DFT results

compound	symmetry	functional	result
CsCrCl3	Pm-3m	DFT (PBE)	cell volume V 131.0 Å³; number of formula units Z 1
tetragonal BiCa2	I4/mmm, #139	PET-MAD-S 1.6 (machine-learned potential)	cell volume V (Z = 4) 394.5 Å³
orthorhombic RhLa	Cmcm, #63	MACE-MPA-0 (a learned potential that was trained on PBE), at its own relaxed structure and not DFT's	cell volume V 192.3 Å³; number of formula units Z 4
rocksalt rubidium bromide	Fm-3m, #225	SevenNet-0+D3(BJ) (machine-learned potential)	cell volume V 326.5 Å³; number of atoms in the cell 8
orthorhombic LaSb3O9	Cmcm, #63	DFT (r2SCAN)	cell volume V (52 atoms) 689.0 Å³
trigonal MnAgSe2	P3m1, #156	DFT (r2SCAN)	cell volume V (4 atoms) 87.00 Å³
tetragonal Ga2InHf	P-4m2, #115	DFT (r2SCAN)	cell volume V (24 atoms) 463.9 Å³
monoclinic SbOF3	P21/m, #11	r²SCAN+rVV10	cell volume V (10 atoms) 129.2 Å³